With HSE06, we obtain for the B-Ga pair (BSi–GaSi) in low quartz (silicon dioxide) (remark: the host may rearrange around B_Si–Ga_Si(0); shallow levels aren't counted) a maximum stable charge of 0 e.

Calculations on Zn on Ga's site in β-Ga2O3 (space group C2/m) with HSE06 (remark: shallow levels aren't counted) yield a maximum stable charge of 1 e and a minimum stable charge of -1 e.

With HSE06, we obtain for the As-H pair (As_Si–Hᵢ) in zinc-blende Si₀.₅Ge₀.₅ (modeled as an ordered alloy) (remark: As_Si–H_i can rearrange into a lower defect; shallow levels aren't counted) a maximum stable charge of 2 e.

Calculations on the N-vacancy pair (NAs–VGa) in zinc-blende gallium(III) arsenide (space group F-43m, #216) with HSE06 (remark: shallow levels aren't counted) yield a maximum stable charge of -1 e and a minimum stable charge of -3 e.

Calculations on the N-Ta pair (NO–TaHf) in monoclinic hafnium dioxide (space group P2₁/c, #14) with HSE06 (remark: N_O–Ta_Hf(+6) has rearranged away from the named sites; N_O–Ta_Hf(+6) may not be converged; shallow levels aren't counted) yield a maximum stable charge of 6 e.